First-principles data

Q: What does r2SCAN+U give for triclinic ZnCo(PO4)(OH) (space group P-1) (at T = 300 K)?
A: The κ_L along a in a single 100 nm grain is 3.7 W/(m·K), the intragranular κ_lat along the b axis (grain size 100 nm) is 3.9 W/(m·K) and the c-axis κ_ph within one 100 nm crystallite is 2.4 W/(m·K).

Q: What does r2SCAN+rVV10 give for amorphous La55Al40Ta5 oxide (remark: a learned potential made the glass)?
A: The material density is 5.37 g/cm3.

Task: estimate the r2SCAN+U result for Sr3InCrO6 (space group R-3c).
Answer: vibrational free energy at 50 K 55 meV/atom, vibrational free energy at 100 K 53 meV/atom, vibrational free energy at 200 K 42 meV/atom, vibrational free energy at 298 K 23 meV/atom, vibrational free energy at 600 K -73 meV/atom and vibrational free energy at 1000 K -259 meV/atom

Q: What does DFT-PBEsol give for tetragonal TiMo5Sb2 (space group P-4m2)?
A: The formation energy is -0.12 eV atom⁻¹.

Task: estimate the r2SCAN+SOC result for ThTaN3 (space group Pm-3m).
Answer: energy separation between the VBM and the split-off band 0.45 eV, hole-band spin splitting 0.00 meV, valence-band spin-splitting strength α_v 0.00 eV Å, split-off gap in the conduction band 0.38 eV and conduction band spin-splitting energy 0.00 meV

Task: estimate the DD-RSH-CAM result for antisite K on the Li sublattice in cubic K2LiGaF6 (space group Fm-3m).
Answer: charge-state transition level (+/0) referenced to the VBM 3.54 eV and donor ionization energy (+/0) 9.91 eV

Task: estimate the DFT (r2SCAN) result for tetragonal TiTaNb2 (space group P4/mmm) (remark: metallic, and in good metals electrons carry most of the heat).
Answer: B/G 4.76, longitudinal sound velocity 4.41 km s⁻¹, transverse elastic wave velocity v_t 1.79 km s⁻¹, mean sound speed 2.02 km s⁻¹, Debye temperature 231 K and κ_L,min 0.65 W/(m·K)

Task: estimate the MACE-MPA-0 (machine-learned potential) result for tetragonal GaFeN2 (space group P-4m2) (remark: doubtful: the cell and its end members may not have kept one structure).
Answer: energy of mixing ΔE_mix (reference states: GaN and FeN, both in space group F-43m) 229.6 meV/atom